DFT results

According to r²SCAN+D3(BJ), SbPOCl8 (space group Pnma) has a longest distance from Sb to its first shell of neighbours of 2.391 Å.